DFT results

According to DFT (r2SCAN), hexagonal La$_7$Rh$_3$ (P6$_3$mc, hexagonal) has a highest phonon energy of 17 meV.
At the DFT (r2SCAN) level, triclinic Ba$_5$Hf$_2$N$_6$ (P$\bar{1}$, triclinic) shows a shear modulus of 28.1 GPa, a Young's modulus of 73.3 GPa, a Poisson ratio of 0.30, a density of 6.68 g/cm³, a hydrostatic bulk modulus of 61.9 GPa and a universal anisotropy index of 0.53.
At the r2SCAN with HSE06 band edges level, the point defect Si$_\text{Zr}$ in monoclinic ZrSi$_2$O$_6$ (C2/c, monoclinic) (remark: further charges may be stable) shows a transition level above valence band (+1/0) of 1.27 eV and a transition level below conduction band (+1/0) of 5.52 eV.
According to r2SCAN+rVV10, tetragonal CuZn$_2$SbSe$_4$ (I$\bar{4}$2m, tetragonal) has an electrons per atom (filled shells, Sb 5p) of 2.5, an electrons per atom (filled shells, Se 4p) of 4.9 and a band centre from the valence band top (filled shells, Se 4p) of -3.78 eV.
At the DFT (r2SCAN) level, P2Te2O9 (Cc) shows a bulk over shear modulus of 1.44, a longitudinal sound speed of 5.09 km/s, a transverse sound speed of 3.06 km/s, a mean sound speed of 3.38 km/s, a Debye temperature of 426 K and a minimum lattice thermal conductivity of 1.1 W/(m K).
At the r2SCAN+rVV10 level, tetragonal NaLaTi$_2$Bi$_2$O$_2$ (P4/nmm, tetragonal) (remark: with spin-orbit coupling) shows an energy above competing phases of 36 meV/atom.
According to MACE-MPA-0 (machine-learned potential), Cd5SnSTeSe4 (Cm) has a lowest optical phonon at the zone centre (negative if imaginary) of -41.85 cm⁻¹.
According to HISS, tetragonal TaGe$_2$ (I4/mmm, tetragonal) has a bulk modulus of 176 GPa.
According to r2SCAN+rVV10, trigonal Na$_3$InCl$_6$ (P$\bar{3}$1c, trigonal) has a density of 2.67 g/cm³, an energy above competing phases of -4 meV/atom and a cohesive energy of 3.26 eV/atom.
At the DFT (r2SCAN) level, monoclinic WRh$_6$Pt (C2/m, monoclinic) shows a field gradient's asymmetry (W) of 0.95.
According to r2SCAN+D3(BJ), Ca5OSe4 (I-4m2) has a formation energy of -2.23 eV/atom.
According to BEEF-vdW, Y substituting for Pt in Pt3In2 (P63/mmc) (1 in 24) has a density of states within about 0.4 eV of the Fermi level of 0.285 states/eV per atom.
At the r2SCAN and PBEsol+U level, rhombohedral CuAl$_2$Cr$_3$Se$_8$ (R3m, rhombohedral) shows an electronic permittivity of 12.2, an ionic permittivity of 2.67, a refractive index of 3.49, a birefringence of 0.003, a reflectance below the gap of 0.307 and an electronic polarisability of 54.4 Å³ per formula unit.
At the r2SCAN with HSE06 band edges level, the point defect N$_\text{i}$ in orthorhombic Ba$_2$Si$_5$N$_8$ (Pmn2$_1$, orthorhombic) (growth conditions most conducive to defect formation) shows a formation energy with Fermi level in mid gap of 4.21 eV.
At the DFT (r2SCAN) level, hexagonal Hf$_3$NiRhPdAl$_3$ (P$\bar{6}$, hexagonal) shows a bulk modulus of 160 GPa.
According to DFT (r2SCAN), tetragonal La$_2$Cu$_2$O$_2$TeS (P4mm, tetragonal) (remark: without LO-TO splitting) has a highest zone-center phonon frequency of 440 cm-1.
According to PBEsol+DMFT, monoclinic RhMnNi$_2$Se$_8$ (C2/m, monoclinic) (pressurized to 4 GPa) (remark: not the ground state) has a largest lasting moment of a d shell in the paramagnet of 3.089 μB and a largest instantaneous moment of a d shell of 3.345 μB.
At the G₀W₀@r2SCAN level, monoclinic Ba$_2$Sn$_3$O$_8$ (C2/m, monoclinic) (atoms: as cut) shows a theoretical band gap by G0W0 of 4.43 eV.
According to hybrid DFT (HSE06), the Sc$_\text{Zr}$-Si$_\text{Zr}$ associate in monoclinic ZrO$_2$ (P2$_1$/c, monoclinic) (remark: the host may rearrange around Sc_Zr–Si_Zr(+2); the host may rearrange around Sc_Zr(+1)) has a binding energy (positive if they attract) (Sc_Zr(+1) + Si_Zr(+1) → Sc_Zr–Si_Zr(+2)) of 0.33 eV.
According to r2SCAN + spin-orbit coupling, tetragonal SrCo$_2$Sb$_2$ (I4/mmm, tetragonal) has a spin magnetisation of 0.21 T.
At the DFT (r2SCAN) level, orthorhombic GdYO$_3$ (Pnma, orthorhombic) shows a shear modulus of 62.8 GPa, a Young's modulus of 165 GPa, a Poisson ratio of 0.31, a density of 6.80 g/cm³, a hydrostatic bulk modulus of 143 GPa and a universal anisotropy index of 0.48.
At the r2SCAN+rVV10 level, triclinic C$_{21}$H$_{25}$NO$_6$ (P1, triclinic) shows a formation energy of -0.27 eV/atom.
At the GFN1-xTB (tight binding) level, B4NPAs2 (P-4m2) shows a lowest optical phonon at the zone centre (negative if imaginary) of -112.8 cm⁻¹.
According to r2SCAN+rVV10 and r2SCAN, orthorhombic CdSnAsP (I2$_1$2$_1$2$_1$, orthorhombic) has an electron Frohlich coupling of 0.059, an electron polaron binding of 1.9 meV, an electron polaron mass of 0.038 m_e, a hole Frohlich coupling of 0.153, a hole polaron binding of 4.9 meV and a mean longitudinal polar phonon of 32 meV.
According to DFT (r2SCAN), orthorhombic YIrGa$_4$ (Cmcm, orthorhombic) has a permittivity at 633 nm (ε1) of -1.6 and a permittivity at 633 nm (ε2) of 24.
According to HSE06 + spin-orbit coupling, electron transport in hexagonal Ba$_3$(BO$_3$)P (P6$_3$/mmc, hexagonal) has a highest power factor over relaxation time (300 K) of 8.9 ×10¹⁰ W/(m K² s) and a highest power factor over relaxation time (600 K) of 25 ×10¹⁰ W/(m K² s).
According to DFT (r2SCAN), Mg5AgAu2 (Pbam) has an absorption of a small sphere in water (400 to 700 nm) of 13 μm²/μm³ and an absorption of a small sphere in water (700 to 1350 nm) of 1.5 μm²/μm³.
According to hybrid DFT (HSE06), wurtzite GaN (+1% isotropic strain within the (11$\bar{2}$0) plane) has a theoretical band gap of 3.02 eV. In experiments on unstrained GaN (P63mc), the band gap is 3.44 eV (direct).
According to DFT (r2SCAN), cubic MgCuAgZn (F$\bar{4}$3m, cubic) has a permittivity at 633 nm (ε1) of -11 and a permittivity at 633 nm (ε2) of 3.2.
At the DFT (r2SCAN) level, tetragonal SrRh$_4$Sn$_6$ (I$\bar{4}$2m, tetragonal) shows a states at Fermi level with spin-orbit coupling of 0.27 per eV per atom.
At the r2SCAN+rVV10 level, Cs3ThI7 (Cm) shows a band centre from the valence band top (filled shells, I 5p) of -1.56 eV.
According to DFT (r2SCAN), hexagonal PdAs (P6$_3$/mmc, hexagonal) has an electrons per atom (filled shells, Pd 4d) of 9.1, a band centre from the Fermi level (filled shells, Pd 4d) of -3.70 eV, an electrons per atom (filled shells, As 4s) of 1.7, a band centre from the Fermi level (filled shells, As 4s) of -11.36 eV, an electrons per atom (filled shells, As 4p) of 3.4 and a band centre from the Fermi level (filled shells, As 4p) of -3.89 eV.